First-principles data

Calculations on ScTi3Ga4 in Pmma with r²SCAN yield a mean atomic volume of 16 Å3/atom.

Calculations on n-type conduction in Ba2LaTaO6 in R-3 with HSE06 with spin–orbit coupling yield a maximum S²σ/τ at room temperature of 29 ×10¹⁰ W/(m K² s), a maximum S²σ/τ at 600 K of 62 ×10¹⁰ W/(m K² s) and a maximum S²σ/τ at 900 K of 91 ×10¹⁰ W/(m K² s).